Calculated properties

| formula | symmetry | method | p-type doping limit above the VBM [eV] | n-type pinning energy below the conduction band minimum [eV] |
|---|---|---|---|---|
| Ruddlesden–Popper Sr3Ti2O7 | I4/mmm | r2SCAN with HSE06 band edges | 1.29 | -1.34 |